Calculations on SSc4 in R-3m, no. 166 with HSE06 yield a cell volume (hexagonal axes) of 341.6 Å³, a number of formula units Z of 3 and a volume per atom of 22.77 Å³.
Calculations on FeZrSbO6 in P312 with HSE06 yield a conventional cell volume (Z = 1) of 103.3 Å³.
With PET-MAD-S 1.6+D3(BJ) (machine-learned potential), we obtain for Al2GaN3 in P-3m1, no. 164 a volume of the conventional unit cell (12 atoms) of 121.6 Å³ and a volume per atom of 10.13 Å³.
With r²SCAN, we obtain for L-SbOF in Pnma a volume of the conventional unit cell of 212.3 Å³ and a number of formula units Z of 4.
With r²SCAN, we obtain for Hf2InP in P63/mmc a cell volume (8 atoms) of 163.8 Å³ and a volume per atom of 20.48 Å³.
Calculations on AgI3Na2 in C2/m, no. 12 with MACE-MPA-0 (machine-learned potential) yield a unit cell volume (12 atoms) of 394.4 Å³ and a volume per atom of 32.87 Å³.
Calculations on Au2S4Sc2Sn in Cm, no. 8 with r2SCAN+rVV10 yield a cell volume (Z = 16) of 2976 Å³.
Calculations on Y4C3 in I-43d with GGA-PBEsol yield a cell volume of 470.9 Å³, a number of atoms in the cell of 28 and a volume per atom of 16.82 Å³.
With MACE-MPA-0 (machine-learned potential), we obtain for O6Pb2WZn in I4/m, no. 87 a cell volume V of 267.4 Å³ and a number of atoms in the cell of 20.
With r2SCAN+D3(BJ), we obtain for C2N2O3 in Pnma, no. 62 a cell volume of 386.5 Å³, a number of atoms in the cell of 28 and a volume per atom of 13.80 Å³.
Calculations on Sr2GeO4 in Ama2 with HSE06 yield a cell volume of 436.7 Å³, a number of atoms in the cell of 28 and a volume per atom of 15.60 Å³.
Calculations on In3Ni2 in P-3m1, no. 164 with GGA-PBEsol yield a unit cell volume of 86.21 Å³, a number of atoms in the cell of 5 and a volume per atom of 17.24 Å³.
With r²SCAN, we obtain for KLa(SO4)2·H2O in P3221 a volume of the conventional unit cell (45 atoms) of 595.8 Å³ and a volume per atom of 13.24 Å³.
With r²SCAN, we obtain for Ba3BiIn2Sb3 in Cm, no. 8 a conventional cell volume of 677.3 Å³ and a number of formula units Z of 2.
Calculations on Hf5ZrS3 in R3 with r²SCAN yield a unit cell volume (hexagonal axes) of 525.8 Å³, a number of formula units Z of 3 and a volume per atom of 19.47 Å³.
Calculations on InLa2NiO6 in P-1, no. 2 with r2SCAN+U yield a volume of the conventional unit cell of 256.4 Å³ and a number of atoms in the cell of 20.
Calculations on S2Zr in P21/c, no. 14 with GGA-PBEsol yield a volume of the unit cell (Z = 4) of 238.4 Å³.
With r²SCAN, we obtain for Na2Se8Zr5 in C2/m, no. 12 a cell volume of 669.3 Å³, a number of formula units Z of 2 and a volume per atom of 22.31 Å³.
Calculations on PdPtSe2 in Pmna, no. 53 with r2SCAN+rVV10 yield a unit cell volume of 171.4 Å³ and a number of atoms in the cell of 8.
Calculations on In2O in Ibam with r²SCAN yield a volume of the conventional unit cell (Z = 4) of 243.1 Å³.
Calculations on AgBaBi in P63/mmc, no. 194 with r2SCAN+rVV10 yield a unit cell volume of 196.1 Å³ and a number of formula units Z of 2.
With PET-MAD-S 1.6 (machine-learned potential), we obtain for C14 Mg2Sr in P63/mmc, no. 194 a unit-cell volume (Z = 4) of 386.3 Å³ and a volume per atom of 32.19 Å³.
With EAM (force field), we obtain for Cu2Ta3 in Fmmm, no. 69 a unit-cell volume of 315.6 Å³, a number of atoms in the cell of 20 and a volume per atom of 15.78 Å³.
Calculations on Al9Ca3Gd2 in R3m, no. 160 with PBE+U yield a cell volume (hexagonal axes, 42 atoms) of 927.4 Å³.
With r²SCAN, we obtain for BaNiIr2 in R3m a volume of the unit cell (hexagonal axes) of 271.4 Å³ and a number of formula units Z of 3.
With PET-OMAD-S (machine-learned potential), we obtain for TiAl in P-6m2 a unit cell volume of 32.07 Å³ and a number of atoms in the cell of 2.
Calculations on MgRh in R-3m, no. 166 with GGA-PBEsol yield a unit cell volume (hexagonal axes) of 87.94 Å³ and a number of formula units Z of 3.
Calculations on K4Br3Cl in Im-3m with r2SCAN+D4 yield a conventional cell volume of 478.8 Å³ and a number of formula units Z of 2.
With LAK, we obtain for Si4TaTi in Amm2, no. 38 a unit cell volume (Z = 2) of 176.0 Å³.
With r2SCAN+rVV10, we obtain for LaNi2O6Sb in P63/m, no. 176 a unit-cell volume of 264.4 Å³, a number of atoms in the cell of 20 and a volume per atom of 13.22 Å³.
With r²SCAN, we obtain for As5Ni4 in P-6m2, no. 187 a unit cell volume (9 atoms) of 137.8 Å³ and a volume per atom of 15.31 Å³.
Calculations on Mo4N3 in Imm2, no. 44 with r2SCAN+rVV10 yield a volume of the unit cell (Z = 2) of 151.2 Å³.